DFT results

Mo3Rh (space group P6_3/mmc, No. 194)
functional: HSE
DOS within ~0.2 eV of EF: 0.927 states/eV per atom

Sr2ZnCuAs2 (space group P-6m2)
functional: BLYP
DOS within ~0.2 eV of EF: 0.566 states/eV per atom

CuGaSn (space group F-43m, No. 216)
functional: vdW-DF3-opt1
DOS within ~0.2 eV of EF: 0.367 states/eV per atom
mean Fermi velocity ⟨vF⟩: 11.75 10⁵ m/s

Cu3SbSe4 (space group I-42m, No. 121), [001] axis strained uniaxially by -1%
functional: r²SCAN
DOS within ~0.2 eV of EF: 0.255 states/eV per atom
E_strained − E_unstrained: 0.302 meV atom⁻¹
applied uniaxial stress (σ > 0 for tension): -0.404 GPa